Simulation summary

Task: estimate the r²SCAN and HSE06 result for Cu2 O5 Y2 (space group Pna2_1).
Answer: largest longitudinal e 0.08 C/m², largest longitudinal d 0.2 pC/N, largest shear d 0.5 pC/N, size of hydrostatic d 0.8 pC/N, largest longitudinal g 2.1 mV m/N and largest thickness coupling k2 0.0 %

Experimentally, ScPO4 (I41/amd) has a = 6.574, c = 5.791 Å (zircon) and a density of 3.7 g/cm³ (tetragonal).
Task: estimate the r2SCAN result for zircon-type ScPO4 (space group I4_1/amd).
Answer: lattice constant a 6.592 Å, lattice constant c 5.803 Å, density 3.686 g/cm³, mean distance to the nearest neighbour 1.639 Å, shortest distance from Sc to its first shell of neighbours 2.163 Å and longest distance from Sc to its first shell of neighbours 2.264 Å

Task: estimate the r²SCAN+rVV10 result for a film of titanium nitride (100) on thallium bismuth telluride (10-14).
Answer: shortest distance across 3.00 Å and interface dipole -1.21 eV

Q: What does r²SCAN+rVV10 give for a film of magnesium bromide (0001) on MgAl2C2(0001)?
A: The work of separation is 0.235 J/m², the shortest distance across is 3.47 Å and the interface dipole is -0.253 eV.